Compound, Symmetry, Functional, Result
MgScB, No. 166, DFT (r2SCAN), imaginary part of the interband dielectric function at 3 eV 6.7; imaginary part of the interband dielectric function at 5 eV 5.5
AlZn₅Y₆, No. 65, DFT (r2SCAN), imaginary part of the interband dielectric function at 3 eV 14; imaginary part of the interband dielectric function at 5 eV 4.7
AlAg₂Ca₅, No. 140, DFT (r2SCAN), imaginary part of the interband dielectric function at 0.5 eV 74; imaginary part of the interband dielectric function at 0.75 eV 49; imaginary part of the interband dielectric function at 1 eV 36; imaginary part of the interband dielectric function at 1.25 eV 27; imaginary part of the interband dielectric function at 1.5 eV 17; imaginary part of the interband dielectric function at 2 eV 8.8
GaNi₃Ca₂Si₄, No. 115, DFT (r2SCAN), imaginary part of the interband dielectric function at 3 eV 10; imaginary part of the interband dielectric function at 5 eV 7.8
Al₄GaAg₂, No. 166, DFT (r2SCAN), imaginary part of the interband dielectric function at 0.5 eV 158; imaginary part of the interband dielectric function at 0.75 eV 84; imaginary part of the interband dielectric function at 1 eV 53; imaginary part of the interband dielectric function at 1.25 eV 42; imaginary part of the interband dielectric function at 1.5 eV 48; imaginary part of the interband dielectric function at 2 eV 24
Ba4Pd3, I-43d, DFT (r2SCAN), imaginary part of the interband dielectric function at 3 eV 11; imaginary part of the interband dielectric function at 5 eV 3.0
Bi₄Au₃Pd₂, No. 12, DFT (r2SCAN), imaginary part of the interband dielectric function at 3 eV 16; imaginary part of the interband dielectric function at 5 eV 7.2
AlPtCa₂, No. 160, r²SCAN+rVV10, imaginary part of the interband dielectric function at 0.5 eV 107; imaginary part of the interband dielectric function at 0.75 eV 24; imaginary part of the interband dielectric function at 1 eV 9.7; imaginary part of the interband dielectric function at 1.25 eV 9.1; imaginary part of the interband dielectric function at 1.5 eV 7.6; imaginary part of the interband dielectric function at 2 eV 7.5